monoclinic Ba2F6ORh (Cc, #9) | r2SCAN | c-axis hole effective mass 0.35 m_0 | hole eff. mass (b direction) 39 m_0 | hole effective mass along a* 40 m_0